Computed values

## cubic In$_{3}$GaF$_{6}$ in Fm-3m
HSE06 results
calculated band gap: 2.93 eV